Within r2SCAN-L, PbPr2Sc2O7 (I4/mmm) is found to have a DOS near EF (about ±0.4 eV) of 0.660 states/eV per atom, a spin polarisation in the vicinity of the Fermi level of 99.91 % and a largest local spin magnetic moment μ_spin of 1.850 μ_B.

A neutral arsenic-on-gallium antisite defect (site 5 of 5) in Ga5AlN5As (Cm, no. 8) (36 atoms per supercell) was studied in LDA, where its DOS near EF (about ±0.4 eV) equals 0.054 states/eV per atom.

Ba5SrMg4 (P4/mmm, no. 123) was studied in r2SCAN, where its DOS near EF (about ±0.4 eV) equals 1.010 states/eV per atom.

A neutral vacant silicon site (site 1 of 3) in Pt2Ni12Si7 (P-6, no. 174) (42 atoms per supercell) was studied in r2SCAN+rVV10+SOC, where its DOS near EF (about ±0.4 eV) equals 0.510 states/eV per atom.

A neutral V vacancy in SrTiVO5 (C2/c) (32-atom cell) was studied in r2SCAN, where its DOS near EF (about ±0.4 eV) equals 0.094 states/eV per atom, its spin polarisation in the vicinity of the Fermi level equals -87.79 %, its net spin magnetisation per cell equals 1 μ_B and its largest local spin magnetic moment μ_spin equals 0.210 μ_B.

ZrTi3Zn2N2 (Pm, no. 6) was studied in r2SCAN+rVV10, where its DOS near EF (about ±0.4 eV) equals 0.499 states/eV per atom and its ΔH_mix relative to Ti2ZnN (R-3m) and Zr2ZnN (R-3m) equals 21.21 meV/atom.

ScGeTe4 (Cmc21, no. 36) was studied in r2SCAN+rVV10, where its DOS near EF (about ±0.4 eV) equals 0.391 states/eV per atom.

NbNi (Pmma) was studied in vdW-DF-cx, where its DOS near EF (about ±0.4 eV) equals 0.993 states/eV per atom.

Within HISS, In5AlN4As2 (P3m1) is found to have a DOS near EF (about ±0.4 eV) of 0.101 states/eV per atom.

TiRu6Si5 (Cmmm, no. 65) (+0.5% strain applied along the [010] axis) was studied in HSE06, where its DOS near EF (about ±0.4 eV) equals 0.090 states/eV per atom, its energy relative to the unstrained structure equals 0.287 meV/atom and its applied uniaxial stress (σ > 0 for tension) equals 1.456 GPa.

Fe5Co7 (P3m1) was studied in HSE06, where its DOS near EF (about ±0.4 eV) equals 0.437 states/eV per atom, its spin polarisation in the vicinity of the Fermi level equals -48.21 % and its largest local spin magnetic moment μ_spin equals 3.219 μ_B.

Within HSE06, Mg3MoN3 (Cmcm, no. 63) is found to have a DOS near EF (about ±0.4 eV) of 0.078 states/eV per atom.

Within r2SCAN, a cadmium dopant on a zinc site in Mn4ZnN3 (P63/mmc, no. 194) (doped with 16.7% cadmium) is found to have a DOS near EF (about ±0.4 eV) of 0.471 states/eV per atom, a spin polarisation in the vicinity of the Fermi level of 14.28 %, a net spin magnetisation per cell of 86.94 μ_B and a largest local spin magnetic moment μ_spin of 3.562 μ_B.

Ba3LaTa4Ir4 (I4mm) (on the lattice of Ba3SrTa4Ir4) was studied in r2SCAN, where its DOS near EF (about ±0.4 eV) equals 0.881 states/eV per atom.

Within r2SCAN, a neutral vacant oxygen site (site 1 of 4) in Mn3TeO8 (P2, no. 3) (24 atoms per supercell) is found to have a DOS near EF (about ±0.4 eV) of 0.181 states/eV per atom, a spin polarisation in the vicinity of the Fermi level of 99.40 %, a net spin magnetisation per cell of 24 μ_B and a largest local spin magnetic moment μ_spin of 3.867 μ_B.

A neutral vacant palladium site (next to 5 Pd, 8 Sc and 1 Zn) in Sc4Pd3Zn (P4/mmm, no. 123) (32 atoms per supercell) was studied in r2SCAN, where its DOS near EF (about ±0.4 eV) equals 0.703 states/eV per atom.

A neutral vacant zirconium site in Hf3Zr3PdSb2 (P31m, no. 157) (27 atoms per supercell) was studied in HSEsol, where its DOS near EF (about ±0.4 eV) equals 0.576 states/eV per atom.

Within PBEsol, TiW2Mo4Al (R-3m, no. 166) (ordered R-3m structure with 100% unlike-atom pairs) is found to have a DOS near EF (about ±0.4 eV) of 0.778 states/eV per atom.

Within HSE06+D3(BJ), TaMo3Se6Te2 (Cm, no. 8) (+1% strain applied along the [100] axis) is found to have a DOS near EF (about ±0.4 eV) of 0.304 states/eV per atom.

Within r2SCAN+D3(BJ), Y6P3TeSe2 (C2/m, no. 12) is found to have a DOS near EF (about ±0.4 eV) of 0.328 states/eV per atom.

Experimentally, unstrained MnPd (CuAuI type, P4/mmm) has an ordered moment of 4.4 μB (for Mn, 298 K, neutron diffraction). Within optB86b-vdW, MnPd (P4/mmm) (+0.75% uniaxial strain along [001]) is found to have a DOS near EF (about ±0.4 eV) of 0.545 states/eV per atom, a largest local spin magnetic moment μ_spin of 3.648 μ_B, an energy relative to the unstrained structure of 0.248 meV/atom and an applied uniaxial stress (σ > 0 for tension) of 0.835 GPa.

Within r2SCAN+SOC, Ca3LaPt8 (P1) is found to have a DOS near EF (about ±0.4 eV) of 0.566 states/eV per atom.

Zr2NbReS8 (Imm2, no. 44) was studied in rVV10, where its DOS near EF (about ±0.4 eV) equals 0.327 states/eV per atom.

Within HSE06, Sr2ScAu4Ga3 (P-4m2, no. 115) is found to have a DOS near EF (about ±0.4 eV) of 0.457 states/eV per atom.